DFT results

DFT-r2SCAN run on potassium vanadium sulfide KV₁₀S₁₆ (space group P2/c, monoclinic) finished: convex hull distance ΔE_hull = 6 meV per atom, atomisation energy per atom = 4.76 eV atom⁻¹, electronic density of states at the Fermi level N(E_F) = 0.10 per eV per atom, unrenormalized Sommerfeld coefficient γ_0 = 6.8 mJ/(mol K²), ρ = 3.47 g/cm3
DFT-r2SCAN run on Y-Mg-Pt compound Y₁₇Mg₁₁Pt₈ (space group Pmmm, orthorhombic) finished: convex hull distance ΔE_hull = 6 meV per atom, atomisation energy per atom = 4.44 eV atom⁻¹, electronic density of states at the Fermi level N(E_F) = 0.73 per eV per atom, unrenormalized Sommerfeld coefficient γ_0 = 61.6 mJ/(mol K²), ρ = 6.12 g/cm3, ΔH_f (incl. SOC) = -0.697 eV atom⁻¹
PBEsol+DMFT run on Sc-Ni-Cu-Al compound Sc₃NiCu₂Al₃ (space group P6̄2m, hexagonal) finished: linear specific heat coefficient γ = 12.402 mJ/(mol K²)
harmonic phonons in HSE06 (as a correction to r2SCAN's) run on ZnSnAsP (space group I2₁2₁2₁, orthorhombic) finished: lattice vibrational entropy at 298 K from HSE06 harmonic phonons = 129.6 J/(mol K), heat capacity at 298 K in the harmonic approximation (HSE06) = 91.6 J/(mol K), ω_upper/ω_lower of the lowest phonon gap (HSE06, 1 if none) = 1.07, highest Γ-point phonon frequency without LO-TO splitting (HSE06) = 335 cm⁻¹, HSE06 most negative phonon frequency (0 if no imaginary modes) = 0 cm⁻¹, HSE06 frequency of the softest zone-centre optic mode (negative when imaginary) = 76 cm⁻¹
r2SCAN+rVV10 run on Tl₃BSe₃ (space group P2₁/m, monoclinic) finished: C_V,m at 50 K = 105.7 J/(mol K), C_V,m at 100 K = 133.7 J/(mol K), C_V,m at 200 K = 151.9 J/(mol K), C_V,m at 298 K = 160.3 J/(mol K), C_V,m at 600 K = 170.1 J/(mol K), C_V,m at 1000 K = 172.9 J/(mol K)
DFT-r2SCAN run on Fe-Co compound FeCo₇ (space group P4/mmm, tetragonal) finished: convex hull distance ΔE_hull = 45 meV per atom, atomisation energy per atom = 4.73 eV atom⁻¹, electronic density of states at the Fermi level N(E_F) = 0.54 per eV per atom, unrenormalized Sommerfeld coefficient γ_0 = 10.16 mJ/(mol K²), ρ = 8.88 g/cm3
PBEsol+DMFT run on RhPt (space group R-3m), (10-11) surface, 4.7 Å film finished: linear specific heat coefficient γ = 10.212 mJ/(mol K²)
DFT-r2SCAN run on Na₂MoO₂F₄ (space group P2₁/c, monoclinic) finished: C_V,m at 50 K = 41.4 J/(mol K), C_V,m at 100 K = 96.3 J/(mol K), C_V,m at 200 K = 157.5 J/(mol K), C_V,m at 298 K = 183.6 J/(mol K), C_V,m at 600 K = 210.6 J/(mol K), C_V,m at 1000 K = 218.7 J/(mol K)
PBEsol+DMFT run on V-Fe-Co-Ga compound VFeCoGa (space group F4̄3m, cubic) finished: linear specific heat coefficient γ = 26.516 mJ/(mol K²)
r2SCAN+DMFT at 600 K with a fixed double counting run on vanadium nickel germanide V₆NiGe (space group Pm3̄, cubic), double counting: fixed, bands: r2scan, kelvin: 600 finished: share of the density of states projected onto magnetic ions at the poorer gap edge in dynamical mean-field theory (0 if there is no gap or a wide band sets it) = 0.00 %, electronic heat capacity coefficient by DMFT = 51.2 mJ/(mol K²)
DFT-r2SCAN run on Cr3Si-type Mo₃Sn finished: frequency of the lowest Γ-point optical mode (negative values denote imaginary frequencies) = 105.0 cm⁻¹, isotropically averaged linear thermal expansion coefficient (TEC) at 300 K = 6.465 ppm/K, Grüneisen constant γ at 300 K = 1.888, C_p(300 K) = 95.88 J/(mol K), entropy at 298.15 K = 122.24 J/(mol K)
PBEsol+DMFT run on titanium diselenide (TiSe2) (space group Pa3̄, cubic) finished: linear specific heat coefficient γ = 3.900 mJ/(mol K²)
DFT-r2SCAN run on Ca-La-Pd-Ga compound CaLaPdGa (space group Amm2, orthorhombic) finished: convex hull distance ΔE_hull = 65 meV per atom, atomisation energy per atom = 3.90 eV atom⁻¹, electronic density of states at the Fermi level N(E_F) = 0.85 per eV per atom, unrenormalized Sommerfeld coefficient γ_0 = 8.04 mJ/(mol K²), ρ = 5.70 g/cm3
DFT-r2SCAN run on titanium copper indium nitride Ti₄CuInN₂ (space group P6̄m2, hexagonal) finished: convex hull distance ΔE_hull = 62 meV per atom, atomisation energy per atom = 5.42 eV atom⁻¹, electronic density of states at the Fermi level N(E_F) = 0.55 per eV per atom, unrenormalized Sommerfeld coefficient γ_0 = 10.32 mJ/(mol K²), ρ = 6.19 g/cm3
DFT-r2SCAN run on Co-Pt compound Co₃Pt (space group C2/m, monoclinic) finished: convex hull distance ΔE_hull = 87 meV per atom, atomisation energy per atom = 4.99 eV atom⁻¹, electronic density of states at the Fermi level N(E_F) = 0.73 per eV per atom, unrenormalized Sommerfeld coefficient γ_0 = 6.92 mJ/(mol K²), ρ = 12.72 g/cm3, ΔH_f (incl. SOC) = -0.027 eV atom⁻¹
DFT-r2SCAN run on EuPd2Ge (space group Pnma) finished: convex hull distance ΔE_hull = 0.0 meV per atom, atomisation energy per atom = 4.36 eV atom⁻¹, electronic density of states at the Fermi level N(E_F) = 0.92 per eV per atom, unrenormalized Sommerfeld coefficient γ_0 = 8.72 mJ/(mol K²), ρ = 9.42 g/cm3
DFT-r2SCAN run on zinc gold fluoride ZnAu₂F₈ (space group P2₁/c, monoclinic) finished: S_vib(50 K) = 41 J/(mol K), S_vib(100 K) = 107 J/(mol K), S_vib(200 K) = 219 J/(mol K), S_vib(298 K) = 305 J/(mol K), S_vib(600 K) = 477 J/(mol K), S_vib(1000 K) = 614 J/(mol K)
PBEsol+DMFT run on Co-Pd compound CoPd, (0001)-cut slab, about 8 Å thick ({111} on the underlying cubic axes), with Ag for the outermost Pd finished: linear specific heat coefficient γ = 24.14 mJ/(mol K²)
DFT-r2SCAN run on Ti-Rh-Cu compound TiRhCu (space group C2/c, monoclinic) finished: convex hull distance ΔE_hull = 44 meV per atom, atomisation energy per atom = 5.18 eV atom⁻¹, electronic density of states at the Fermi level N(E_F) = 0.43 per eV per atom, unrenormalized Sommerfeld coefficient γ_0 = 3.03 mJ/(mol K²), ρ = 8.58 g/cm3
r2SCAN+U run on Ca2Fe2O7 (space group Imma) finished: C_V,m at 50 K = 23 J/(mol K), C_V,m at 100 K = 78 J/(mol K), C_V,m at 200 K = 169 J/(mol K), C_V,m at 298 K = 214 J/(mol K), C_V,m at 600 K = 257 J/(mol K), C_V,m at 1000 K = 267 J/(mol K)
DFT-r2SCAN run on gadolinium manganese boride Gd₃MnB₇ (space group Cmcm, orthorhombic) finished: convex hull distance ΔE_hull = 13 meV per atom, atomisation energy per atom = 5.89 eV atom⁻¹, electronic density of states at the Fermi level N(E_F) = 0.26 per eV per atom, unrenormalized Sommerfeld coefficient γ_0 = 6.7 mJ/(mol K²), ρ = 7.74 g/cm3
PBEsol+DMFT at 600 K with a fixed double counting run on Ti-V-Ga compound Ti₂VGa (space group Cmcm, orthorhombic), double counting: fixed, bands: pbesol, kelvin: 600 finished: share of the density of states projected onto magnetic ions at the poorer gap edge in dynamical mean-field theory (0 if there is no gap or a wide band sets it) = 0.00 %, electronic heat capacity coefficient by DMFT = 11.2 mJ/(mol K²)
DFT-r2SCAN run on GeRuTe (space group P21/c) finished: C_V,m at 50 K = 17.1 J/(mol K), C_V,m at 100 K = 45.3 J/(mol K), C_V,m at 200 K = 65.1 J/(mol K), C_V,m at 298 K = 70.2 J/(mol K), C_V,m at 600 K = 73.5 J/(mol K), C_V,m at 1000 K = 74.4 J/(mol K)
r2SCAN+rVV10 run on barium gold bismuth arsenide BaAu₂BiAs (space group P2₁/m, monoclinic) finished: convex hull distance ΔE_hull = 38 meV per atom, atomisation energy per atom = 3.70 eV atom⁻¹, electronic density of states at the Fermi level N(E_F) = 0.25 per eV per atom, unrenormalized Sommerfeld coefficient γ_0 = 3.00 mJ/(mol K²), ρ = 10.59 g/cm3, ΔH_f (incl. SOC) = -0.598 eV atom⁻¹
PBEsol+DMFT run on CoCu3Sn4 (space group P4/mmm) finished: linear specific heat coefficient γ = 12.960 mJ/(mol K²)
PBEsol+DMFT run on ruthenium cobalt silicide Ru₂CoSi (space group F4̄3m, cubic), on the lattice of Fe2CoSi finished: linear specific heat coefficient γ = 42.88 mJ/(mol K²)
PBEsol+DMFT run on Hf-Pt-Ni-Zn compound HfPtNiZn (space group Imm2, orthorhombic) finished: linear specific heat coefficient γ = 6.204 mJ/(mol K²)
PBEsol+DMFT run on Sc-Rh-Pt compound Sc₃Rh₂Pt (space group P4/mmm, tetragonal), -3% biaxial strain in the (001) plane, other dimensions held finished: linear specific heat coefficient γ = 5.772 mJ/(mol K²)
DFT-r2SCAN run on ytterbium ruthenium silicide YbRu₂Si₂ (space group I4/mmm, tetragonal) finished: convex hull distance ΔE_hull = 0.0 meV per atom, atomisation energy per atom = 5.66 eV atom⁻¹, electronic density of states at the Fermi level N(E_F) = 1.16 per eV per atom, unrenormalized Sommerfeld coefficient γ_0 = 13.70 mJ/(mol K²), ρ = 8.66 g/cm3, ΔH_f (incl. SOC) = -0.877 eV atom⁻¹
r2SCAN+U run on SrMgCoF6 (space group P-31c) finished: C_V,m at 50 K = 37.8 J/(mol K), C_V,m at 100 K = 92.7 J/(mol K), C_V,m at 200 K = 163.8 J/(mol K), C_V,m at 298 K = 191.7 J/(mol K), C_V,m at 600 K = 215.1 J/(mol K), C_V,m at 1000 K = 221.4 J/(mol K)
DFT-r2SCAN run on Ba-Mg-Ir-Zn compound BaMg₂IrZn (space group P4/mmm, tetragonal) finished: convex hull distance ΔE_hull = 43 meV per atom, atomisation energy per atom = 3.10 eV atom⁻¹, electronic density of states at the Fermi level N(E_F) = 0.52 per eV per atom, unrenormalized Sommerfeld coefficient γ_0 = 6.15 mJ/(mol K²), ρ = 5.79 g/cm3, ΔH_f (incl. SOC) = -0.283 eV atom⁻¹
DFT-r2SCAN run on Ba₃GaO₄F (space group I4/mcm, tetragonal) finished: S_vib(50 K) = 33.3 J/(mol K), S_vib(100 K) = 95.4 J/(mol K), S_vib(200 K) = 198.0 J/(mol K), S_vib(298 K) = 271.8 J/(mol K), S_vib(600 K) = 416.7 J/(mol K), S_vib(1000 K) = 528.3 J/(mol K)